AMSET without the carriers' screening of phonons (r²SCAN's bands fitted to HSE06's, with spin-orbit coupling) predicts that AgCu2VSe4 (silver copper vanadium selenide) in P-42m, #111 (temperature: 600, bands: hse06, carriers: holes, doping: 19) has a thermoelectric power from AMSET for 10¹⁹ holes/cm³ at 600 K of 462 uV/K, a maximum p-type power factor at 600 K from AMSET of 28.6 μW/(cm K²), an AMSET best-axis power factor S²σ at optimal hole doping at 600 K of 35.4 μW/(cm K²), a best-to-worst-axis S²σ ratio at 600 K from AMSET, at the hole concentration that maximises the best-axis S²σ of 1.4 and a dimensionless figure of merit at 600 K, optimized over hole concentration, for an assumed phonon thermal conductivity of 0.98.
AMSET without the carriers' screening of phonons (r²SCAN's bands fitted to HSE06's, with spin-orbit coupling) predicts that HfBr2 in P63/mmc (temperature: 600, bands: hse06, carriers: holes, doping: 19) has a thermoelectric power from AMSET for 10¹⁹ holes/cm³ at 600 K of 405 uV/K, a maximum p-type power factor at 600 K from AMSET of 34.4 μW/(cm K²), an AMSET best-axis power factor S²σ at optimal hole doping at 600 K of 50.7 μW/(cm K²), a best-to-worst-axis S²σ ratio at 600 K from AMSET, at the hole concentration that maximises the best-axis S²σ of 22.7 and a dimensionless figure of merit at 600 K, optimized over hole concentration, for an assumed phonon thermal conductivity of 1.34.
AMSET without the carriers' screening of phonons (r²SCAN's bands fitted to HSE06's, with spin-orbit coupling) predicts that AgCu3O2 in R-3m (temperature: 600, bands: hse06, carriers: holes, doping: 19) has a thermoelectric power from AMSET for 10¹⁹ holes/cm³ at 600 K of 457 uV/K, a maximum p-type power factor at 600 K from AMSET of 12.7 μW/(cm K²), an AMSET best-axis power factor S²σ at optimal hole doping at 600 K of 15.6 μW/(cm K²), a best-to-worst-axis S²σ ratio at 600 K from AMSET, at the hole concentration that maximises the best-axis S²σ of 2.3 and a dimensionless figure of merit at 600 K, optimized over hole concentration, for an assumed phonon thermal conductivity of 0.42.
AMSET without the carriers' screening of phonons (r²SCAN's bands fitted to HSE06's, with spin-orbit coupling) predicts that In2SnSe4 (indium tin selenide) in P-3m1, #164 (temperature: 600, bands: hse06, carriers: holes, doping: 19) has a thermoelectric power from AMSET for 10¹⁹ holes/cm³ at 600 K of 213 uV/K, a maximum p-type power factor at 600 K from AMSET of 12.1 μW/(cm K²), an AMSET best-axis power factor S²σ at optimal hole doping at 600 K of 17.6 μW/(cm K²), a best-to-worst-axis S²σ ratio at 600 K from AMSET, at the hole concentration that maximises the best-axis S²σ of 14.2 and a dimensionless figure of merit at 600 K, optimized over hole concentration, for an assumed phonon thermal conductivity of 0.56.